1. NaLi17O9 (Imm2): DFT (r2SCAN) volume of the unit cell (Z = 2) 451.4 Å³, volume per atom 8.360 Å³
2. Ca2GaSbO6 (#87): r²SCAN+D3(BJ) volume of the unit cell (20 atoms) 227.3 Å³, volume per atom 11.36 Å³